With r²SCAN, we obtain for LiVO2(TeO3) [P212121] an elastic constant C11 of 59.7 GPa, an elastic constant C12 of 15.7 GPa, an elastic constant C13 of 27.8 GPa, an elastic constant C22 of 81.1 GPa, an elastic constant C23 of 27.7 GPa and an elastic constant C33 of 80.0 GPa. With r²SCAN, we obtain for triclinic SrZn(OH)₄·H₂O [P1̄] a √⟨u_a²⟩ of Sr at 298 K of 0.115 Å, an rms vibrational amplitude of Sr in the b direction at 298 K of 0.124 Å, a root-mean-square displacement of strontium along the c axis at 298 K of 0.106 Å, a √⟨u_a²⟩ of Zn at 298 K of 0.115 Å, an rms vibrational amplitude of Zn in the b direction at 298 K of 0.126 Å and a root-mean-square displacement of zinc along the c axis at 298 K of 0.124 Å. Calculations on Lu3Pd [Pnma] with r²SCAN yield a calculated band gap of 0.00 eV. With r2SCAN with HSE06 band edges, we obtain for Zn on In's site in corundum-type In2O3 [R-3c] a charge-state transition level (0/-) referenced to the VBM of 1.17 eV and a charge-state transition level (0/-) under the CBM of 1.57 eV. With r2SCAN+rVV10, we obtain for 56.9Al₂O₃·26.6La₂O₃·16.5SiO₂ glass (remark: a learned potential made the glass; this method failed its lab check; its conductivities tend to be low) an Allen-Feldman thermal conductivity at 100 K of 0.412 W/m-K, an Allen-Feldman thermal conductivity at 150 K of 0.595 W/m-K, an Allen-Feldman thermal conductivity at 200 K of 0.729 W/m-K, an Allen-Feldman thermal conductivity at 250 K of 0.824 W/m-K, an Allen-Feldman thermal conductivity at 400 K of 0.982 W/m-K and an Allen-Feldman thermal conductivity at 500 K of 1.03 W/m-K. With r2SCAN+U, we obtain for BaCeTi2O5 [P4/mmm] a maximum ρλ over the transport axes of 88.8 ×10⁻¹⁶ Ω m². Calculations on a F_O center in trigonal aluminium arsenate (AlAsO₄) [P3₁21] (Wyckoff 6c, x = 0.11, y = 0.7, z = 0.28, in the chemical potential limit that most favors the defect) with r2SCAN with HSE06 band edges yield a formation energy ΔEf with the Fermi level at the center of the bandgap of 1.71 eV. Calculations on rhombohedral SmBiTe₃ [R3m] with HSE06+D3 yield a formation energy of -0.94 eV atom⁻¹. Calculations on Pt₃Sn(111) bonded to TiO₂(001) (anatase structure) with r2SCAN+rVV10 yield an interfacial spacing d of 2.28 Å. Calculations on triclinic C₁₄H₃₂CaN₁₀O₁₆ [P1̄] with r2SCAN+rVV10 yield a zz component of the Ca electric-field-gradient tensor in its principal axis system of 0.68 ×10²¹ V/m², a Ca-site field-gradient asymmetry parameter of 0.81, a Ca quadrupolar coupling magnitude of 0.675 MHz and a highest-frequency Ca NQR line of 0.134 MHz. With r2SCAN with HSE06 band edges, we obtain for OsB₂/AlAs(001) (remark: this method failed its lab check) an Ec − EF at the interface of 0.69 eV and an EF − Ev at the interface of 1.30 eV. Calculations on trigonal RbPa(PO₄)₂ [P3̄] with r²SCAN yield a formation energy relative to the convex hull of 0.0 meV atom⁻¹, an atomization energy per atom of 5.92 eV atom⁻¹, a theoretical density of 4.04 g/cm³ and a formation energy E_f calculated with spin–orbit coupling (SOC) of -2.875 eV atom⁻¹. Calculations on orthorhombic potassium manganese trifluoride [Pnma] with r2SCAN+U yield an effective mass of electrons of 0.53 mₑ. With r2SCAN+U, with HSE06's ε∞, we obtain for orthorhombic NaSrVF₆ [P2₁2₁2₁] a static k value of 7.2. Calculations on GdY3V4O16 [C222] (at 600 K) with r²SCAN yield a lattice heat conductivity of 3.6 W/m-K, a lattice thermal conductivity κl in the absence of isotopic disorder of 3.6 W/m-K, a κL at 100 nm grain size of 3.0 W/m-K, a lattice component of thermal diffusivity of 1.3 mm²/s, an isochoric heat capacity Cv of 2.80 MJ/(m³ K) and a specific-heat-weighted anharmonic phonon linewidth in percent of frequency of 4.5. Calculations on monoclinic Sr₂MnTaO₆ [C2/m] with HSE06 yield a calculated minimum direct energy gap of 2.84 eV and a calculated band gap in the presence of spin-orbit coupling of 2.49 eV. With r2SCAN+DMFT at 300 K with a fixed double counting, paramagnetic, we obtain for rhombohedral Mn₂AlC [R3̄m] (double counting: fixed, bands: r2scan, kelvin: 300) a calculated paramagnetic-phase band gap from dynamical mean-field theory of 0.0 eV, a largest long-lived local moment along one axis in paramagnetic DMFT of 0.51 μB and a largest DMFT instantaneous local moment m_inst along the spin quantisation axis of 2.08 μB. With r²SCAN, we obtain for tetragonal Y₂Pd₄AuGe₃ [P4̄m2] a real dielectric function ε1(633 nm) of -4.8 and an ε″(633 nm) of 8.7. With r2SCAN+U, we obtain for monoclinic Na₂CeVF₈ [P2/m] a me* (DOS) of 8.3 mₑ, an effective density of states at the conduction band edge at 300 K of 6e+20 cm^-3, a ΔE to next CB (same spin) of 1.25 eV, a ΔE from CBM to opposite-spin CBM of 1.21 eV, a hole DOS mass mdh of 25 mₑ and a VB effective density of states at 300 K of 3.1e+21 cm^-3. With r²SCAN, we obtain for monoclinic KAgRe₂O₈ [C2/m] a formation energy relative to the convex hull of 48 meV atom⁻¹, an atomization energy per atom of 5.15 eV atom⁻¹, a theoretical density of 5.45 g/cm³ and a formation energy E_f calculated with spin–orbit coupling (SOC) of -1.674 eV atom⁻¹. Calculations on tetragonal YAu₂ [I4/mmm] with r²SCAN yield a zz component of the Y electric-field-gradient tensor in its principal axis system of -0.55 ×10²¹ V/m² and an Y-site field-gradient asymmetry parameter of 0.00. Calculations on natrochalcite-type NaNi₂Mo₂O₁₀H₃ with r2SCAN+U yield a Ni 3d orbital occupancy per atom of 8.2, a barycentre of the filled part of the Ni 3d band referenced to the valence band edge Ev of -2.32 eV, a Mo 4d orbital occupancy per atom of 3.4, a barycentre of the filled part of the Mo 4d band referenced to the valence band edge Ev of -4.26 eV, an O 2p orbital occupancy per atom of 4.9 and a barycentre of the filled part of the O 2p band referenced to the valence band edge Ev of -2.88 eV. With r2SCAN+rVV10, we obtain for SrCaCuSb2 [Cmc21] an optical reflectivity R at 450 nm of 35 %, an optical reflectivity R at 550 nm of 29 %, an optical reflectivity R at 633 nm of 22 % and an optical reflectivity R at 650 nm of 22 %. With r²SCAN, we obtain for TaZnGa2 [I-4m2] a Ta 5d PDOS at EF (states/eV/Ta atom) of 0.67, a Zn 3d PDOS at EF (states/eV/Zn atom) of 0.016, a Ga 4s PDOS at EF (states/eV/Ga atom) of 0.011 and a Ga 4p PDOS at EF (states/eV/Ga atom) of 0.14. Calculations on Sr5Ir6O18 [Im-3] with r²SCAN yield a V/N of 13.8 Å^3/atom. Calculations on monoclinic TaAlSeCl₄ [C2] with PBEsol yield a formation energy of -0.94 eV atom⁻¹. Calculations on an Oᵢ center in 2H-tin(IV) sulfide with the study of a defect in DD-RSH-CAM (with r2SCAN+rVV10's lattice and size correction) yield a DD-RSH-CAM donor ionization energy of 1.77 eV and a DD-RSH-CAM depth of the defect's deepest level from the nearer band edge of 1.01 eV. Calculations on rhombohedral Nb₂Mo₅ [R3̄m] with PBEsol yield a density of states N(E) averaged over approximately EF ± 0.2 eV of 0.501 states/eV per atom. With r²SCAN, we obtain for tetragonal Sr₂AgSn [P4/mmm] an Ag 4d orbital occupancy per atom of 9.9, a barycentre of the filled part of the Ag 4d band referenced to the Fermi energy of -4.86 eV, a Sn 5s orbital occupancy per atom of 1.8, a barycentre of the filled part of the Sn 5s band referenced to the Fermi energy of -6.89 eV, a Sn 5p orbital occupancy per atom of 3.6 and a barycentre of the filled part of the Sn 5p band referenced to the Fermi energy of -1.52 eV. Calculations on tetragonal WSi₂O₇ [P4bm] with r²SCAN yield a V/N of 15.0 Å^3/atom. Calculations on monoclinic strontium iron niobate (Sr₂FeNbO₆) [P2₁/c] with r2SCAN+U yield an effective mass of holes in the b direction of 1.8 mₑ, a hole eff. mass (12° from a) of 1.9 mₑ and a mh at 12° to the (001) plane normal of 3.5 mₑ. Calculations on Hg2PdF8 [C2/m] with r²SCAN yield a calculated band gap of 2.00 eV.